Simulation summary

According to r²SCAN, intermetallic SrHfTiIr₂ in I-4m2 has a 450 nm reflectance of 45 %, a 550 nm reflectance of 45 %, a 633 nm reflectance of 47 % and a 650 nm reflectance of 47 %.
At the r²SCAN level, intermetallic BaLaPd₄Sn₂ in P-6m2 shows a 450 nm reflectance of 39 %, a 550 nm reflectance of 40 %, a 633 nm reflectance of 39 % and a 650 nm reflectance of 41 %.
According to r²SCAN, intermetallic SrIn₆ in P4/nbm has a 450 nm reflectance of 71 %, a 550 nm reflectance of 70 %, a 633 nm reflectance of 69 % and a 650 nm reflectance of 69 %.
At the r²SCAN level, HfAs₂ (hafnium arsenide) in I4/mcm shows a 450 nm reflectance of 51 %, a 550 nm reflectance of 47 %, a 633 nm reflectance of 45 % and a 650 nm reflectance of 44 %.